Simulation summary

| Formula | Space group | Functional | Remark | Result |
|---|---|---|---|---|
| rhombohedral AlF3 | - | DFT (PBEsol) | - | unit cell volume (hexagonal axes) 265.9 Å³; number of formula units Z 6; volume per atom 11.08 Å³ |
| Cu1 In6 Ni2 | I4/mmm, no. 139 | r2SCAN meta-GGA | - | unit cell volume 358.0 Å³; number of formula units Z 2 |
| NaHS | P21/m | r2SCAN meta-GGA | - | conventional cell volume 101.8 Å³; number of formula units Z 2 |
| Ba3 Cu2 O14 Si4 Sr1 | Cm, no. 8 | r2SCAN meta-GGA | - | cell volume 714.9 Å³; number of formula units Z 2; volume per atom 14.89 Å³ |
| Cu4NiGa3Te8 | P-4 | r2SCAN meta-GGA | - | unit cell volume (16 atoms) 425.0 Å³; volume per atom 26.56 Å³ |
| Al3 B4 N1 P6 | R3m, no. 160 | DFT (PBEsol) | - | volume of the unit cell (hexagonal axes, 42 atoms) 574.5 Å³; volume per atom 13.68 Å³ |
| Ga1 Hg1 V1 Zn1 | I4/mmm, no. 139 | DFT (PBEsol) | - | unit-cell volume 492.8 Å³; number of formula units Z 8; volume per atom 15.40 Å³ |
| La1 Si2 Y1 | Cmcm, no. 63 | r2SCAN meta-GGA | - | unit cell volume 383.2 Å³; number of atoms in the cell 16; volume per atom 23.95 Å³ |
| CsCl-type ScAu | - | r2SCAN meta-GGA | - | unit cell volume 38.76 Å³; number of formula units Z 1; volume per atom 19.38 Å³ |
| Ge1 Pb2 Si1 | Pmm2, no. 25 | PET-OMAD-S (machine-learned potential) | - | volume of the conventional unit cell (4 atoms) 121.9 Å³ |
| Hg1 I2 N1 P1 | Amm2, no. 38 | rev-vdW-DF2 | - | unit cell volume 314.7 Å³; number of formula units Z 2 |
| C1 Ga1 Mg3 | Pm-3m, no. 221 | r2SCAN meta-GGA | - | cell volume V 83.78 Å³; number of formula units Z 1 |
| Cd1 Se4 Zn3 | R3m, no. 160 | PET-OMat-S (machine-learned potential) | - | unit-cell volume (hexagonal axes, 24 atoms) 603.0 Å³ |
| Re1 Ti1 W2 | Immm, no. 71 | r2SCAN meta-GGA | - | volume of the conventional unit cell 123.8 Å³; number of formula units Z 2; volume per atom 15.47 Å³ |
| FeSbO3 | Ima2 | r2SCAN meta-GGA | - | unit cell volume (20 atoms) 261.4 Å³; volume per atom 13.07 Å³ |
| Bi3Te2S2 | C2/m | PET-MAD-S 1.6 (machine-learned potential) | doubtful: it relaxed to a cell whose proportions differ from the given one's by over 8% | unit cell volume 470.7 Å³; number of atoms in the cell 14 |
| Cl2 Cu2 I1 Tl1 | P21/m, no. 11 | r2SCAN+rVV10 | - | cell volume V 293.9 Å³; number of formula units Z 2 |
| Cr2 Lu2 O7 | I41/a, no. 88 | r2SCAN+U | - | unit cell volume 477.4 Å³; number of atoms in the cell 44 |
| Ga1 Si1 Ta6 | P-6m2, no. 187 | DFT (PBEsol) | - | volume of the conventional unit cell 134.4 Å³; number of atoms in the cell 8 |
| TlNpTaO6 | Imma | r2SCAN+U | - | unit cell volume 618.5 Å³; number of formula units Z 4; volume per atom 17.18 Å³ |
| Hg3Au2S4 | P-1 | r2SCAN+rVV10 | - | unit cell volume (18 atoms) 466.2 Å³; volume per atom 25.90 Å³ |
| Co3 Fe9 La2 P7 | P-6, no. 174 | DFT (PBE) | - | volume of the unit cell (21 atoms) 262.5 Å³ |
| Cd1 Mg2 Se4 Zn1 | Cm, no. 8 | r2SCAN meta-GGA | - | cell volume (16 atoms) 414.5 Å³ |
| Zr2FePtSb2 | I-42d | DFT (PBEsol) | - | volume of the unit cell 474.9 Å³; number of formula units Z 4 |
| Mg1 Mo6 O12 | R-3, no. 148 | r2SCAN meta-GGA | - | unit cell volume (hexagonal axes, Z = 3) 677.2 Å³ |
| C1 Ga1 Mn2 | R-3m, no. 166 | r2SCAN meta-GGA | - | unit cell volume (hexagonal axes, Z = 3) 135.7 Å³ |
| Ca2 In1 Pt2 | C2/c, no. 15 | DFT (PBEsol) | - | conventional cell volume 442.1 Å³; number of atoms in the cell 20; volume per atom 22.11 Å³ |
| BSb | F-43m | DFT-LDA | - | volume of the conventional unit cell (8 atoms) 139.8 Å³ |
| Hf2 In1 N1 | P63/mmc, no. 194 | r2SCAN meta-GGA | - | unit cell volume (Z = 2) 133.9 Å³ |
| I6 O4 Pr3 Ta1 | P63/m, no. 176 | r2SCAN+rVV10 | - | volume of the conventional unit cell 774.5 Å³; number of formula units Z 2 |
| BaSrSc4O8 | P-31m | rigid-ion Morse (force field) | - | conventional cell volume (14 atoms) 244.2 Å³; volume per atom 17.44 Å³ |
| Ge1 Se3 Sn2 | C2/c, no. 15 | SevenNet-0 (machine-learned potential) | - | volume of the conventional unit cell (24 atoms) 639.6 Å³; volume per atom 26.65 Å³ |